With PBEsol+D3(BJ), we obtain for Cs3RbTeHI in I4mm an energy of mixing from Cs4TeHI and Rb4TeHI in the I4mm structure of 16.99 meV/atom.